Calculations on p-type carriers in tetragonal Ag2MgSnTe4 (space group I-42m) with HSE06 with spin–orbit coupling yield a Seebeck coefficient at 600 K (doping 1e+18 per cm³) of 546 μV/K, a Seebeck coefficient at 600 K (doping 1e+19 per cm³) of 355 μV/K, a Seebeck coefficient at 600 K (doping 1e+20 per cm³) of 181 μV/K and a Seebeck coefficient at 600 K (doping 1e+21 per cm³) of 72 μV/K.
Calculations on tetragonal La2MgRuC (space group P4/mmm) with DFT (r2SCAN) yield a formation energy of -0.2 eV per atom.